{"formula": "monoclinic SnPbSi4Ge6", "sg": "No. 5", "xc": "GFN1-xTB (tight binding)", "cell volume V [Å³]": 600.8, "number of formula units Z": 2, "volume per atom [Å³]": 25.03}